Calculated properties

Crystal; Space group; Case; Theory; Result
SrCuNpO5; P-1; -; DFT-r2SCAN; E_form -2.6 eV/atom
tetragonal Hf2Pd2Au2InAl; P-4m2, #115; -; DFT-r2SCAN; "wavelength of the dip in reflectivity 400 nm; R at the reflectance dip 38 %"
orthorhombic Mg5Rh6Zn; Immm, #71; -; DFT-r2SCAN; bulk elastic modulus 136 GPa
rhombohedral KRb3BeP2; R3m, #160; -; DFT (LDA); "directionally averaged hole effective mass (harmonic mean) 1.742 m_0; mixing enthalpy with respect to R-3m Rb4BeP2 and R-3m K4BeP2 6.130 meV atom⁻¹"
Hg2SeTe; R3m; Ag substituting for Hg (next to 4 Te), 1 in 16; DFT-r2SCAN; substitution energy E_sub 0.4 eV
cubic MnSi; Pm-3m, #221; -; r²SCAN+SOC; N(E) within ~0.2 eV of EF 0.939 states/eV per atom
BeSiAsP; I212121; -; DFT-r2SCAN; total magnetic moment per atom 0.0 Bohr magnetons per atom
orthorhombic BiNpPuO2; Cmcm, #63; -; DFT-r2SCAN; total magnetic moment per atom 1.7 Bohr magnetons per atom
tetragonal ScTiH3; P4/nmm, #129; -; DFT (LDA); bulk elastic modulus 124 GPa
CsNaZrCl6; P-31c; -; r²SCAN+rVV10; electron band mass 15.00 m_0
tetragonal Cu(OH)Br; P41212, #92; -; r²SCAN+rVV10; "mass density 4.51 g/cc; decomposition energy (negative if stable) 22 meV atom⁻¹; atomization energy per atom 3.44 eV/atom"
triclinic AgPuH2Cl8; P-1, #2; -; r²SCAN+rVV10; "Ag-site μ_spin magnitude (incl. SOC) 0.32 μ_B; Pu-site μ_spin magnitude (incl. SOC) 3.59 μ_B; total spin magnetization with SOC 2.87 μB per formula unit"
rhombohedral Pb2ZrNbO6; R3m, #160; -; SevenNet-0 (machine-learned potential); lowest zone-centre optic mode frequency (negative when imaginary) -49.83 1/cm
trigonal Cd5TeSe4; P3m1, #156; -; r²SCAN+rVV10; effective mass of holes in the a–b plane 0.53 m_0
rhombohedral Rb6PuO6; R-3, #148; -; r²SCAN+U; total magnetic moment per atom 0.2 Bohr magnetons per atom
VCrGeC; P-3m1; (10-10) surface; DFT-r2SCAN; work function 4.2 eV
tetragonal ScWRh6; P4/mmm, #123; -; DFT-r2SCAN; "DOS(EF) (with SOC) 0.57 per eV per atom; cohesive energy with SOC 5.89 eV/atom"
orthorhombic La5Pd; Cmmm, #65; -; DFT-r2SCAN; product of resistivity and electron mean free path along the least favourable axis 19.7 ×10⁻¹⁶ Ω m²
MnCo4Sn6; Cm; -; DFT-r2SCAN; Fermi-level density of states 0.43 per eV per atom
orthorhombic PdPt3Zn7; Cmcm, #63; -; DFT-r2SCAN; "lightness (L*) 81; colour parameter a* -1; CIE 1976 b* coordinate 9; C* 9"
monoclinic Ag7Au2Al2; C2/m, #12; -; DFT-r2SCAN; "bare Drude plasma energy 6.31 eV; minimum unscreened plasma energy over polarizations 5.42 eV; plasmonic quality factor −ε1/ε2 at 633 nm 0.83; opaque-surface solar absorptance α_sol 26 %; visible light transmittance of a 10 nm film 28 %; spectral width of the indefinite-permittivity range 0.00 eV"
tetragonal CuGa2O4; I41/amd, #141; -; r²SCAN+U; "average Bader volume of Cu 10.8 Å³; average Bader volume of Ga 6.9 Å³; average Bader volume of O 11.7 Å³"
orthorhombic C2H8Br2N2Zn; Ima2, #46; -; r²SCAN+rVV10; "electron m* (∥ c) 0.71 m_0; electron mass parallel to the a-axis 0.81 m_0; electron effective mass along [010] 2.0 m_0"
CaTaO2N; P21/c; -; DFT-r2SCAN; cohesive energy with SOC 6.63 eV/atom